First-principles data

silver aluminate [P6<sub>3</sub>/mmc], carbon-on-oxygen substitution | r2SCAN with HSE06 band edges | (0/+) level relative to the valence band maximum 0.99 eV | (0/+) level's depth below the conduction band minimum 1.85 eV | (-/0) level relative to the valence band maximum 2.33 eV | (-/0) level's depth below the conduction band minimum 0.51 eV
T-yttrium niobate, zirconium-on-yttrium substitution | r2SCAN with HSE06 band edges (remark: further charges may be stable) | (0/+) level relative to the valence band maximum 4.37 eV | (0/+) level's depth below the conduction band minimum 1.08 eV
Ba3Lu4O9 [R3], Lu on Ba's site, site 3a at 0 0 0.16 | DD-RSH-CAM | (-/+) level relative to the valence band maximum 5.89 eV | (-/+) level's depth below the conduction band minimum 0.53 eV
InGa3N4 [P3m1], Sn on In's site | r2SCAN with HSE06 band edges | (0/+) level relative to the valence band maximum 1.84 eV | (0/+) level's depth below the conduction band minimum 0.02 eV
sinoite (disilicon dinitride oxide), gallium-on-silicon substitution | hybrid DFT (HSE06) (remark: further charges may be stable) | (0/+) level relative to the valence band maximum 0.01 eV | (0/+) level's depth below the conduction band minimum 6.58 eV | (-/0) level relative to the valence band maximum 0.78 eV | (-/0) level's depth below the conduction band minimum 5.81 eV
wurtzite-stannite Cu<sub>2</sub>MgSiS<sub>4</sub>, phosphorus-on-silicon substitution | hybrid DFT (HSE06) (remark: further charges may be stable) | (-/+) level relative to the valence band maximum 1.71 eV | (-/+) level's depth below the conduction band minimum 1.36 eV
kotoite (magnesium orthoborate), samarium-on-magnesium substitution, Wyckoff 4f, x = 0, y = 0.5, z = 0.19 | r2SCAN with HSE06 band edges (remark: further charges may be stable; 4f levels left out) | (-/+) level relative to the valence band maximum 5.52 eV | (-/+) level's depth below the conduction band minimum 1.75 eV
MgHgZn<sub>2</sub>Se<sub>4</sub> [I-42m], hydrogen interstitial defect | r2SCAN+rVV10 with HSE06 band edges | (-/+) level relative to the valence band maximum 1.61 eV | (-/+) level's depth below the conduction band minimum 0.36 eV
glassy yttrium-oxygen (40 at.% Y and 60 at.% O), missing yttrium atom, site-to-site average | DFT (r2SCAN) (remark: the same calculation in HSE06 failed its lab check; a learned potential made the glass) | (2-/-) level relative to the valence band maximum 0.98 eV | (3-/2-) level relative to the valence band maximum 0.92 eV | (3-/-) level relative to the valence band maximum 0.95 eV
glassy silicon-oxygen (33.3 at.% Si and 66.7 at.% O), cerium-on-silicon substitution, site-to-site average | DFT (r2SCAN) (remark: the same calculation in HSE06 failed its lab check; a learned potential made the glass) | (0/+) level relative to the valence band maximum 0.07 eV | (-/0) level relative to the valence band maximum 4.08 eV
MgCuP [Pnma], sulfur-on-phosphorus substitution | hybrid DFT (HSE06) (remark: further charges may be stable) | (0/+) level relative to the valence band maximum 0.49 eV | (0/+) level's depth below the conduction band minimum 0.00 eV
zircon-type hafnium silicate, nitrogen-on-oxygen substitution neighboring a silicon-on-hafnium antisite defect | PBE0 (remark: N_O–Si_Hf(+4) may not be converged) | (3+/4+) level relative to the valence band maximum 1.15 eV
LiNbO2 [R3m], interstitial H | r2SCAN with HSE06 band edges | (0/+) level relative to the valence band maximum 1.53 eV | (0/+) level's depth below the conduction band minimum 0.92 eV | (-/0) level relative to the valence band maximum 2.04 eV | (-/0) level's depth below the conduction band minimum 0.41 eV
calcite-type ScBO3 [R-3c], Zr on Sc's site | hybrid DFT (HSE06) | (0/+) level relative to the valence band maximum 5.35 eV | (0/+) level's depth below the conduction band minimum 0.95 eV
3R-MoS2 [R3m], F on S's site, site 3a at 0 0 0.42 | DD-RSH-CAM | (0/+) level relative to the valence band maximum 0.52 eV | (0/+) level's depth below the conduction band minimum 0.82 eV
BaCu<sub>6</sub>Ge<sub>2</sub>S<sub>8</sub> [Pbcm], copper-on-barium antisite defect | r2SCAN with HSE06 band edges | (-/0) level relative to the valence band maximum 0.09 eV | (-/0) level's depth below the conduction band minimum 2.00 eV | (3-/-) level relative to the valence band maximum 1.95 eV | (3-/-) level's depth below the conduction band minimum 0.14 eV
mullite-type Bi<sub>2</sub>Al<sub>4</sub>O<sub>9</sub>, tin-on-bismuth substitution | r2SCAN with HSE06 band edges | (0/+) level relative to the valence band maximum 1.43 eV | (0/+) level's depth below the conduction band minimum 2.66 eV | (-/0) level relative to the valence band maximum 2.16 eV | (-/0) level's depth below the conduction band minimum 1.94 eV
Ba2TeSe2 [I4/mmm], I on Se's site | DD-RSH-CAM (remark: further charges may be stable) | (-/+) level relative to the valence band maximum 1.59 eV | (-/+) level's depth below the conduction band minimum 0.67 eV
cubic cadmium selenide [F-43m], cadmium self-interstitial | DD-RSH-CAM (remark: further charges may be stable) | (+/2+) level relative to the valence band maximum 1.96 eV | (+/2+) level's depth below the conduction band minimum 0.06 eV | (0/+) level relative to the valence band maximum 2.00 eV | (0/+) level's depth below the conduction band minimum 0.01 eV
Cu<sub>2</sub>InAlSe<sub>4</sub> [I-4], missing selenium atom | r2SCAN with HSE06 band edges | (0/2+) level relative to the valence band maximum 0.26 eV | (0/2+) level's depth below the conduction band minimum 1.21 eV
α-alumina [R-3c], carbon-on-aluminum substitution neighboring an yttrium-on-aluminum substitution | PBE0 | (+/2+) level relative to the valence band maximum 1.17 eV | (0/+) level relative to the valence band maximum 5.07 eV | (-/0) level relative to the valence band maximum 5.28 eV
scheelite-type barium tungstate, hydrogen interstitial defect | r2SCAN with HSE06 band edges | (-/+) level relative to the valence band maximum 4.11 eV | (-/+) level's depth below the conduction band minimum 2.20 eV